Simulation summary

[r²SCAN] Sc4GeSiN (Cmcm, orthorhombic): electric field gradient Vzz at N = 3.07 ×10²¹ V/m², EFG asymmetry parameter η at the N site = 0.00, size of the N NMR quadrupolar coupling CQ = 1.52 MHz, highest NQR transition frequency for N = 1.14 MHz
[r2SCAN+rVV10] Cs2TiI2Cl4 (I4/mmm): electric field gradient Vzz at Cs = 3.02 ×10²¹ V/m², EFG asymmetry parameter η at the Cs site = 0.00, size of the Cs NMR quadrupolar coupling CQ = 0.250 MHz, highest NQR transition frequency for Cs = 0.054 MHz, electric field gradient Vzz at Ti = 3.53 ×10²¹ V/m², EFG asymmetry parameter η at the Ti site = 0.00
[r²SCAN] BaZnSn (P63/mmc): electric field gradient Vzz at Ba = -2.32 ×10²¹ V/m², EFG asymmetry parameter η at the Ba site = 0.00, size of the Ba NMR quadrupolar coupling CQ = 13.2 MHz, highest NQR transition frequency for Ba = 6.62 MHz, electric field gradient Vzz at Zn = 9.74 ×10²¹ V/m², EFG asymmetry parameter η at the Zn site = 0.00
[r²SCAN] W2RhPt2 intermetallic (C2/m, monoclinic): electric field gradient Vzz at W = 8.48 ×10²¹ V/m², electric field gradient Vzz at Rh = 1.04 ×10²¹ V/m², EFG asymmetry parameter η at the Rh site = 0.59
[r2SCAN+U+rVV10] thallium mercury manganese chloride (TlHg2MnCl8) (P-1, triclinic): electric field gradient Vzz at Tl = -7.86 ×10²¹ V/m², EFG asymmetry parameter η at the Tl site = 0.53
[r²SCAN] zirconium antimonide (Zr8Sb) (I4/mmm, tetragonal): electric field gradient Vzz at Sb = -3.48 ×10²¹ V/m², EFG asymmetry parameter η at the Sb site = 0.00, size of the Sb NMR quadrupolar coupling CQ = 45.6 MHz, highest NQR transition frequency for Sb = 13.7 MHz
[r2SCAN+rVV10] K3VS4 (potassium tetrathiovanadate(V)) (Pnma, orthorhombic): electric field gradient Vzz at V = -0.66 ×10²¹ V/m², EFG asymmetry parameter η at the V site = 0.44, size of the V NMR quadrupolar coupling CQ = 0.824 MHz, highest NQR transition frequency for V = 0.173 MHz
[r²SCAN] Ca3La2Ir2 (C2/m): electric field gradient Vzz at La = -3.19 ×10²¹ V/m², size of the La NMR quadrupolar coupling CQ = 15.9 MHz, highest NQR transition frequency for La = 3.36 MHz
[r2SCAN+rVV10] Cs2TlScI6 (R-3): electric field gradient Vzz at Cs = 2.14 ×10²¹ V/m², EFG asymmetry parameter η at the Cs site = 0.00, size of the Cs NMR quadrupolar coupling CQ = 0.177 MHz, highest NQR transition frequency for Cs = 0.038 MHz, electric field gradient Vzz at Tl = 4.43 ×10²¹ V/m², EFG asymmetry parameter η at the Tl site = 0.00
[r2SCAN+rVV10] RbTl3U2Te6 (C2/m): electric field gradient Vzz at Rb = 3.63 ×10²¹ V/m², EFG asymmetry parameter η at the Rb site = 0.97, size of the Rb NMR quadrupolar coupling CQ = 11.7 MHz, highest NQR transition frequency for Rb = 6.72 MHz
[r2SCAN+U] CaCuMg6O8 (P4/mmm): electric field gradient Vzz at Ca = 2.78 ×10²¹ V/m², EFG asymmetry parameter η at the Ca site = 0.00, size of the Ca NMR quadrupolar coupling CQ = 2.75 MHz, highest NQR transition frequency for Ca = 0.588 MHz, electric field gradient Vzz at Cu = 18.7 ×10²¹ V/m², EFG asymmetry parameter η at the Cu site = 0.00
[r²SCAN] ScHf5Fe4 intermetallic (P4/mmm, tetragonal): electric field gradient Vzz at Sc = -0.93 ×10²¹ V/m², EFG asymmetry parameter η at the Sc site = 0.00, size of the Sc NMR quadrupolar coupling CQ = 4.95 MHz, highest NQR transition frequency for Sc = 1.06 MHz
[r²SCAN] Sc2PdPt9 intermetallic (P4/mmm, tetragonal): electric field gradient Vzz at Sc = -0.41 ×10²¹ V/m², EFG asymmetry parameter η at the Sc site = 0.00, size of the Sc NMR quadrupolar coupling CQ = 2.18 MHz, highest NQR transition frequency for Sc = 0.468 MHz, electric field gradient Vzz at Pd = -3.09 ×10²¹ V/m², EFG asymmetry parameter η at the Pd site = 0.00
[r²SCAN] calcium nickel rhodium phosphide (Ca2Ni3RhP4) (P-4m2, tetragonal): electric field gradient Vzz at Ca = -0.25 ×10²¹ V/m², EFG asymmetry parameter η at the Ca site = 0.43, size of the Ca NMR quadrupolar coupling CQ = 0.245 MHz, highest NQR transition frequency for Ca = 0.052 MHz, electric field gradient Vzz at Rh = -3.74 ×10²¹ V/m², EFG asymmetry parameter η at the Rh site = 0.00
[r²SCAN] Mg6GaSn intermetallic (P4/mmm, tetragonal): electric field gradient Vzz at Ga = -1.03 ×10²¹ V/m², EFG asymmetry parameter η at the Ga site = 0.00, size of the Ga NMR quadrupolar coupling CQ = 4.26 MHz, highest NQR transition frequency for Ga = 2.13 MHz, electric field gradient Vzz at Sn = 3.13 ×10²¹ V/m², EFG asymmetry parameter η at the Sn site = 0.00
[r2SCAN+U] francium nickel iron fluoride (FrNiFeF6) (Imma, orthorhombic): electric field gradient Vzz at Fr = 2.78 ×10²¹ V/m², EFG asymmetry parameter η at the Fr site = 0.25, electric field gradient Vzz at Ni = -3.54 ×10²¹ V/m², EFG asymmetry parameter η at the Ni site = 0.00, size of the Ni NMR quadrupolar coupling CQ = 13.8 MHz, highest NQR transition frequency for Ni = 6.92 MHz
[r²SCAN] La3Sn intermetallic (Pm-3m, cubic): electric field gradient Vzz at La = 13.4 ×10²¹ V/m², EFG asymmetry parameter η at the La site = 0.00, size of the La NMR quadrupolar coupling CQ = 66.8 MHz, highest NQR transition frequency for La = 14.3 MHz, electric field gradient Vzz at Sn = 0.00 ×10²¹ V/m²
[r²SCAN] ScZrPd3 intermetallic (C2/m, monoclinic): electric field gradient Vzz at Sc = 1.26 ×10²¹ V/m², EFG asymmetry parameter η at the Sc site = 0.07, size of the Sc NMR quadrupolar coupling CQ = 6.69 MHz, highest NQR transition frequency for Sc = 1.43 MHz, electric field gradient Vzz at Zr = 3.22 ×10²¹ V/m², EFG asymmetry parameter η at the Zr site = 0.18
[r²SCAN] CsRbGa2As2O7 (Imm2, orthorhombic): electric field gradient Vzz at Cs = 13.6 ×10²¹ V/m², EFG asymmetry parameter η at the Cs site = 0.69, size of the Cs NMR quadrupolar coupling CQ = 1.12 MHz, highest NQR transition frequency for Cs = 0.229 MHz, electric field gradient Vzz at Rb = 5.19 ×10²¹ V/m², EFG asymmetry parameter η at the Rb site = 0.27
[r²SCAN] Ta3VRu (C2/m): electric field gradient Vzz at V = 0.82 ×10²¹ V/m², EFG asymmetry parameter η at the V site = 0.84, size of the V NMR quadrupolar coupling CQ = 1.03 MHz, highest NQR transition frequency for V = 0.203 MHz, electric field gradient Vzz at Ru = 4.21 ×10²¹ V/m², EFG asymmetry parameter η at the Ru site = 0.50
[r2SCAN+rVV10] SnNTe (P2_1/c, monoclinic): electric field gradient Vzz at Te = -1.46 ×10²¹ V/m², EFG asymmetry parameter η at the Te site = 0.54
[r2SCAN+rVV10] CaAl2Te4 (Cccm): electric field gradient Vzz at Ca = 0.81 ×10²¹ V/m², EFG asymmetry parameter η at the Ca site = 0.93, size of the Ca NMR quadrupolar coupling CQ = 0.795 MHz, highest NQR transition frequency for Ca = 0.155 MHz, electric field gradient Vzz at Al = -0.46 ×10²¹ V/m², EFG asymmetry parameter η at the Al site = 0.64
[r²SCAN] barium gold scandium oxide (Ba2AuScO6) (R-3m, rhombohedral): electric field gradient Vzz at Sc = -0.138 ×10²¹ V/m², EFG asymmetry parameter η at the Sc site = 0.00, size of the Sc NMR quadrupolar coupling CQ = 0.736 MHz, highest NQR transition frequency for Sc = 0.158 MHz
[r2SCAN+rVV10] C3H10BaNO9P3 (P-1, triclinic): electric field gradient Vzz at Ba = 7.12 ×10²¹ V/m², EFG asymmetry parameter η at the Ba site = 0.61, size of the Ba NMR quadrupolar coupling CQ = 40.6 MHz, highest NQR transition frequency for Ba = 21.5 MHz, electric field gradient Vzz at N = -1.98 ×10²¹ V/m², EFG asymmetry parameter η at the N site = 0.16